First-principles data

- hexagonal Ni2S3O9 in P63/m, No. 176: PBE+U unit-cell volume 401.0 Å³, number of atoms in the cell 28
- tetragonal indium orthovanadate in I41/amd, No. 141: PET-OMAD-S (machine-learned potential) cell volume 292.6 Å³, number of atoms in the cell 24
- tetragonal Ti5Ru in P4/mmm, No. 123: r2SCAN unit cell volume 98.34 Å³, number of formula units Z 1
- tetragonal VNi6Cd in P4/mmm, No. 123: HISS unit cell volume 91.88 Å³, number of atoms in the cell 8
- rhombohedral Mg2Zn3O5 in R3m, No. 160: r2SCAN cell volume (hexagonal axes, 30 atoms) 354.2 Å³
- trigonal holmium oxysulfide in P-3m1, No. 164: r2SCAN unit-cell volume 80.45 Å³, number of formula units Z 1
- rhombohedral FrPtCl6 in R-3m, No. 166: HSE06 cell volume (hexagonal axes, Z = 3) 768.0 Å³, volume per atom 32.00 Å³
- CdHgBeZnS4 in Cm: PET-OMat-S+D3(BJ) (machine-learned potential) cell volume (48 atoms) 994.2 Å³, volume per atom 20.71 Å³
- LaCoC2 in Amm2: r2SCAN unit-cell volume (Z = 2) 108.9 Å³, volume per atom 13.61 Å³
- In5GaP4As2 in P3m1: PET-MAD-S 1.6 (machine-learned potential) unit-cell volume (Z = 1) 308.0 Å³, volume per atom 25.67 Å³
- Zr2MnAl3 in P63/mmc: r2SCAN cell volume V (12 atoms) 210.1 Å³
- monoclinic Au5Cu2 in C2/c, No. 15: PET-OMAD-S (machine-learned potential) unit cell volume (28 atoms) 434.3 Å³, volume per atom 15.51 Å³
- orthorhombic CuMg3SbF5 in Pmn21, No. 31: r²SCAN+rVV10 unit cell volume (40 atoms) 520.4 Å³
- trigonal Al4N2PAs in P3m1, No. 156: PBEsol unit cell volume (8 atoms) 123.2 Å³
- FeTaO4 in Cmm2: r²SCAN+U unit cell volume (36 atoms) 401.0 Å³, volume per atom 11.14 Å³
- monoclinic Hf5S6Se4 in C2/m, No. 12: rVV10 cell volume V 721.7 Å³, number of formula units Z 2
- perovskite-type GdRh3B: MACE-MPA-0 (machine-learned potential) cell volume V (5 atoms) 75.21 Å³
- NaAgCdSe2 in P3m1: r²SCAN-L cell volume V (Z = 1) 120.8 Å³, volume per atom 24.15 Å³
- GeAs2O4F2 in C2/c: PBE volume of the conventional unit cell (Z = 4) 681.1 Å³, volume per atom 18.92 Å³
- orthorhombic LuYGe2 in Amm2, No. 38: r2SCAN cell volume V (Z = 2) 174.9 Å³
- tetragonal Ca2AgIn in P4/mmm, No. 123: MS0 unit cell volume 108.5 Å³, number of formula units Z 1
- cubic LiBaLuTeO6 in F-43m, No. 216: r2SCAN unit cell volume (Z = 4) 486.9 Å³
- orthorhombic Y3Os2Si3 in Cmcm, No. 63: r2SCAN cell volume V 615.7 Å³, number of formula units Z 4
- triclinic PNTe in P-1, No. 2: r²SCAN+rVV10 unit-cell volume (60 atoms) 1297 Å³
- tetragonal HfTaAg in P4/nmm, No. 129: PET-OMAD-S (machine-learned potential) cell volume V 110.4 Å³, number of formula units Z 2
- hcp iridium in P63/mmc, No. 194: PET-MAD-S 1.6 (machine-learned potential) cell volume (2 atoms) 28.71 Å³
- rhombohedral Ca3Gd2Al9 in R3m, No. 160: PBE+U unit cell volume (hexagonal axes) 927.4 Å³, number of formula units Z 3
- Ga3AlSb4 in Pm: PET-OMat-S (machine-learned potential) cell volume 240.8 Å³, number of formula units Z 1
- orthorhombic CaBi2 in Cmcm, No. 63: vdW-DF2 unit cell volume (Z = 4) 415.7 Å³
- monoclinic Ta4NbFe in C2/m, No. 12: HSE06 volume of the conventional unit cell 205.7 Å³, number of formula units Z 2
- cubic CuIr3In8 in Pm-3m, No. 221: r²SCAN+D3(BJ)-ATM+SOC unit-cell volume (Z = 1) 252.2 Å³
- orthorhombic gallium(III) arsenate in C2221, No. 20: r²SCAN+rVV10 cell volume V (Z = 4) 336.7 Å³